Sc<sub>4</sub>Ni<sub>2</sub>IrCu in R-3m by DFT (r2SCAN) => absorption cross section per unit volume of a small sphere in water from 400 to 700 nm 22 μm²/μm³, absorption cross section per unit volume of a small sphere in water from 700 to 1350 nm 7.6 μm²/μm³
CaIrIn<sub>2</sub>Ga<sub>2</sub> in Pmma by DFT (r2SCAN) => absorption cross section per unit volume of a small sphere in water from 400 to 700 nm 10 μm²/μm³, absorption cross section per unit volume of a small sphere in water from 700 to 1350 nm 3.9 μm²/μm³
NiCu<sub>6</sub>Ga in I4/mmm by DFT (r2SCAN) => absorption cross section per unit volume of a small sphere in water from 400 to 700 nm 23 μm²/μm³, absorption cross section per unit volume of a small sphere in water from 700 to 1350 nm 3.5 μm²/μm³
SrZn<sub>3</sub>Al<sub>4</sub> in P4/mmm by DFT (r2SCAN) => absorption cross section per unit volume of a small sphere in water from 400 to 700 nm 9.7 μm²/μm³, absorption cross section per unit volume of a small sphere in water from 700 to 1350 nm 6.0 μm²/μm³
Lu<sub>2</sub>PtSi in Amm2 by DFT (r2SCAN) => absorption cross section per unit volume of a small sphere in water from 400 to 700 nm 19 μm²/μm³, absorption cross section per unit volume of a small sphere in water from 700 to 1350 nm 5.4 μm²/μm³
LiSnS<sub>2</sub> in R-3m by DFT (r2SCAN) => absorption cross section per unit volume of a small sphere in water from 400 to 700 nm 3.5 μm²/μm³, absorption cross section per unit volume of a small sphere in water from 700 to 1350 nm 13 μm²/μm³
CaIn<sub>2</sub>SnTe<sub>4</sub> in P2/m by r2SCAN+rVV10 => absorption cross section per unit volume of a small sphere in water from 400 to 700 nm 13 μm²/μm³, absorption cross section per unit volume of a small sphere in water from 700 to 1350 nm 6.4 μm²/μm³
Ta<sub>5</sub>Ga<sub>3</sub>B in P6<sub>3</sub>/mcm by DFT (r2SCAN) => absorption cross section per unit volume of a small sphere in water from 400 to 700 nm 12 μm²/μm³, absorption cross section per unit volume of a small sphere in water from 700 to 1350 nm 4.7 μm²/μm³
Ti<sub>3</sub>Tc<sub>2</sub>Ag in P4/mmm by DFT (r2SCAN) => absorption cross section per unit volume of a small sphere in water from 400 to 700 nm 8.3 μm²/μm³, absorption cross section per unit volume of a small sphere in water from 700 to 1350 nm 4.0 μm²/μm³
TaZn<sub>2</sub>Ga<sub>4</sub> in I4/mmm by DFT (r2SCAN) => absorption cross section per unit volume of a small sphere in water from 400 to 700 nm 13 μm²/μm³, absorption cross section per unit volume of a small sphere in water from 700 to 1350 nm 6.0 μm²/μm³
La<sub>3</sub>Se<sub>2</sub>S in Immm by r2SCAN+rVV10 => absorption cross section per unit volume of a small sphere in water from 400 to 700 nm 39 μm²/μm³, absorption cross section per unit volume of a small sphere in water from 700 to 1350 nm 16 μm²/μm³
NiAu<sub>6</sub>Zn<sub>2</sub> in C2/m by DFT (r2SCAN) => absorption cross section per unit volume of a small sphere in water from 400 to 700 nm 24 μm²/μm³, absorption cross section per unit volume of a small sphere in water from 700 to 1350 nm 3.0 μm²/μm³
TiMn<sub>2</sub>B<sub>4</sub> in Immm by DFT (r2SCAN) => absorption cross section per unit volume of a small sphere in water from 400 to 700 nm 14 μm²/μm³, absorption cross section per unit volume of a small sphere in water from 700 to 1350 nm 5.0 μm²/μm³
ZrInAl in I4<sub>1</sub>/amd by DFT (r2SCAN) => absorption cross section per unit volume of a small sphere in water from 400 to 700 nm 13 μm²/μm³, absorption cross section per unit volume of a small sphere in water from 700 to 1350 nm 4.9 μm²/μm³
PdAg5Au4 in P4/mmm by DFT (r2SCAN) => absorption cross section per unit volume of a small sphere in water from 400 to 700 nm 33 μm²/μm³, absorption cross section per unit volume of a small sphere in water from 700 to 1350 nm 2.0 μm²/μm³
HfRhPdGa in I-4m2 by DFT (r2SCAN) => absorption cross section per unit volume of a small sphere in water from 400 to 700 nm 10 μm²/μm³, absorption cross section per unit volume of a small sphere in water from 700 to 1350 nm 3.9 μm²/μm³